Simulation summary

Formula & Symmetry & Functional & Result \\
\hline
AlGa$_{6}$PSb$_{6}$ & Imm2 & r2SCAN meta-GGA & unit-cell volume (28 atoms) 769.7 Å³; volume per atom 27.49 Å³ \\
hafnium titanium tin carbide (HfTiSn$_{2}$C$_{4}$) & P3m1 & PET-MAD-S 1.6+D3(BJ) (machine-learned potential) & unit-cell volume (8 atoms) 121.0 Å³ \\
FeScGeSe5 & Cm & r²SCAN+rVV10 & unit-cell volume 836.5 Å³; number of formula units Z 4 \\
bismuth nickel oxide (Bi$_{3}$NiO$_{6}$) & P-1 & r²SCAN+U+rVV10 & unit cell volume (40 atoms) 560.0 Å³; volume per atom 14.00 Å³ \\
LaNaO$_{4}$Si & Pnma & r2SCAN meta-GGA & unit cell volume 373.0 Å³; number of formula units Z 4 \\
MgZn5Te6 & P3m1 & MACE-MPA-0 (machine-learned potential) & unit cell volume 367.7 Å³; number of atoms in the cell 12 \\
BaCdCu2Zn & I-4m2 & BEEF-vdW & conventional cell volume 233.5 Å³; number of formula units Z 2 \\
Pt-Cd-Cu compound Pt$_{2}$CdCu & P4/mmm & DFT (PBEsol) & volume of the unit cell 59.51 Å³; number of atoms in the cell 4; volume per atom 14.88 Å³ \\